Crystal, Space group, Theory, ε′(633 nm), Imaginary permittivity ε″ at 633 nm
Sc2CSb, "P63/mmc, hexagonal", r²SCAN, 2.5, 13
SnPdMg2, "P4/mmm, tetragonal", r²SCAN, -24, 9.9
ZnAg11Sr, "C2/m, monoclinic", r²SCAN, -18, 6.9
Ga3InCu4Sr2, "P-4m2, tetragonal", r²SCAN, -15, 15
In2AuPd9, "P4/mmm, tetragonal", r²SCAN, -9.3, 17
Ga2Au2MgLa, "P-3m1, trigonal", r²SCAN, -1.2, 13
LaYGa2Al2, P-3m1, r²SCAN, 5.7, 11
InPd8Sr3, "R3m, rhombohedral", r²SCAN, -6.5, 18
BiZr2Sb, "P63/mmc, hexagonal", r2SCAN+rVV10, 2.7, 15
RhNi2Ta2, "P4/mbm, tetragonal", r²SCAN, 11, 19
B19 PdZr, -, r²SCAN, -6.3, 12
GaNi6Ti, "P4/mmm, tetragonal", r²SCAN, -16, 36
PdRu5V4, "P4/mmm, tetragonal", r²SCAN, 3.7, 43
ZnCdCs2Sb2, "Ibam, orthorhombic", r2SCAN+rVV10, 14, 4.4
AlInSc2, "Cmmm, orthorhombic", r²SCAN, 1.9, 17
Al2Mg6Ba, "P4/mmm, tetragonal", r²SCAN, -18, 23